r²SCAN+rVV10 shifted to the HSE06 gap gives HgZn$_{2}$Se$_{3}$ [Cc] a n$_{∞}$ of 2.69, an electronic part of the relative permittivity (ε$_{el}$) of 7.23, a n(589 nm) of 2.92, a long-wavelength refractive-index anisotropy of 0.041, a birefringence at 589 nm of 0.055 and a direct-transition absorption onset at α = 1 × 10⁴ cm⁻¹ of 1.48 eV. r²SCAN shifted to the HSE06 gap gives Ba3NdRu2O9 [No. 194] a n$_{∞}$ of 2.39, an electronic part of the relative permittivity (ε$_{el}$) of 5.72, a n(589 nm) of 2.39, a long-wavelength refractive-index anisotropy of 0.294, a birefringence at 589 nm of 0.649 and a direct-transition absorption onset at α = 1 × 10⁴ cm⁻¹ of 1.72 eV. r²SCAN+rVV10 shifted to the HSE06 gap predicts that PdNpCl$_{6}$ [C2/m] has a n$_{∞}$ of 2.03, an electronic part of the relative permittivity (ε$_{el}$) of 4.10, a n(589 nm) of 2.15, a long-wavelength refractive-index anisotropy of 0.109, a birefringence at 589 nm of 0.154 and a direct-transition absorption onset at α = 1 × 10⁴ cm⁻¹ of 2.72 eV. r²SCAN shifted to the HSE06 gap gives Na2Ag2NpS4 [C2/m] a n$_{∞}$ of 2.39, an electronic part of the relative permittivity (ε$_{el}$) of 5.71, a n(589 nm) of 2.62, a long-wavelength refractive-index anisotropy of 0.270, a birefringence at 589 nm of 0.447 and a direct-transition absorption onset at α = 1 × 10⁴ cm⁻¹ of 2.34 eV. r²SCAN shifted to the HSE06 gap gives Ge$_{2}$SiS$_{6}$ [Ibam] a n$_{∞}$ of 2.31, an electronic part of the relative permittivity (ε$_{el}$) of 5.34, a n(589 nm) of 2.43, a long-wavelength refractive-index anisotropy of 0.044, a birefringence at 589 nm of 0.034 and a ν$_{d}$ of 14. r²SCAN+rVV10 shifted to the HSE06 gap gives Ba2MgAl2As4 [C2/m] a n$_{∞}$ of 3.10, an electronic part of the relative permittivity (ε$_{el}$) of 9.63, a n(589 nm) of 3.77, a long-wavelength refractive-index anisotropy of 0.094, a birefringence at 589 nm of 0.684 and a direct-transition absorption onset at α = 1 × 10⁴ cm⁻¹ of 1.40 eV. r²SCAN+U+rVV10 shifted to the HSE06 gap gives Cr(NH$_{3}$)$_{4}$(OH)Cl$_{2}$·2H$_{2}$O [P-1] a n$_{∞}$ of 1.61, an electronic part of the relative permittivity (ε$_{el}$) of 2.58, a n(589 nm) of 1.62, a long-wavelength refractive-index anisotropy of 0.023, a birefringence at 589 nm of 0.025 and a ν$_{d}$ of 55. r²SCAN shifted to the HSE06 gap gives CsRbGa$_{2}$As$_{2}$O$_{7}$ [Imm2] a n$_{∞}$ of 1.71, an electronic part of the relative permittivity (ε$_{el}$) of 2.91, a n(589 nm) of 1.73, a long-wavelength refractive-index anisotropy of 0.039, a birefringence at 589 nm of 0.044 and a ν$_{d}$ of 35. r²SCAN+U shifted to the HSE06 gap predicts that Ba3CeV2O9 [C2] has a n$_{∞}$ of 2.24, an electronic part of the relative permittivity (ε$_{el}$) of 5.02, a n(589 nm) of 2.36, a long-wavelength refractive-index anisotropy of 0.063, a birefringence at 589 nm of 0.127 and a direct-transition absorption onset at α = 1 × 10⁴ cm⁻¹ of 2.84 eV. r²SCAN+rVV10 shifted to the HSE06 gap predicts that Ba3SnTe4 [P4/mmm] has a n$_{∞}$ of 3.01, an electronic part of the relative permittivity (ε$_{el}$) of 9.05, a n(589 nm) of 2.41, a long-wavelength refractive-index anisotropy of 0.404, a birefringence at 589 nm of 0.691 and a direct-transition absorption onset at α = 1 × 10⁴ cm⁻¹ of 1.39 eV. r²SCAN shifted to the HSE06 gap with spin–orbit coupling gives Pb$_{3}$AlF$_{9}$·H$_{2}$O [P-1] a n$_{∞}$ of 1.73, an electronic part of the relative permittivity (ε$_{el}$) of 3.01, a n(589 nm) of 1.76, a long-wavelength refractive-index anisotropy of 0.010, a birefringence at 589 nm of 0.011 and a ν$_{d}$ of 38. Experimentally, Pb3AlF9·H2O (P-1) has a refractive index of 1.678 (aravaipaite, single crystal, at 589 nm, least principal value). r²SCAN shifted to the HSE06 gap gives La$_{3}$CuO$_{6}$ [Cmc2$_{1}$] a n$_{∞}$ of 2.11, an electronic part of the relative permittivity (ε$_{el}$) of 4.44, a n(589 nm) of 2.30, a long-wavelength refractive-index anisotropy of 0.096, a birefringence at 589 nm of 0.191 and a direct-transition absorption onset at α = 1 × 10⁴ cm⁻¹ of 2.24 eV.